DFT results

formula & symmetry & functional & result \\
\hline
NbMo$_{2}$Te$_{2}$Se$_{4}$ & P3m1 & r2SCAN+rVV10 & states at Fermi level with spin-orbit coupling 0.23 per eV per atom \\
UAg$_2$Na$_2$Te$_4$ & #12 & r2SCAN+rVV10 & states at Fermi level with spin-orbit coupling 0.28 per eV per atom \\
BaNiIrCu & R3m & r²SCAN & states at Fermi level with spin-orbit coupling 0.42 per eV per atom \\
Ti$_{2}$WZn & Fm$\bar{3}$m & r²SCAN & states at Fermi level with spin-orbit coupling 0.93 per eV per atom; cohesive energy with spin-orbit coupling 4.66 eV/atom \\
Ca$_{2}$IrN$_{2}$ & I4/mmm & r²SCAN & states at Fermi level with spin-orbit coupling 0.40 per eV per atom; cohesive energy with spin-orbit coupling 4.84 eV/atom \\
HfZrZn$_{17}$ & R3m & r²SCAN & states at Fermi level with spin-orbit coupling 0.22 per eV per atom; cohesive energy with spin-orbit coupling 2.08 eV/atom \\
BiTiS$_{2}$ & P3m1 & r2SCAN+rVV10 & states at Fermi level with spin-orbit coupling 0.57 per eV per atom \\
ScIrGa$_{3}$ & Pm$\bar{3}$m & r²SCAN & states at Fermi level with spin-orbit coupling 0.38 per eV per atom \\